monoclinic Pb4S2SeSn2Te3 (C2, monoclinic) was studied in HSE12 (remark: doubtful: the cell and its end members may not have kept one structure), where its energy of mixing from Pb2SnSSe2 and Pb2SnSTe2 in the Imm2 structure equals 6.559 meV/atom.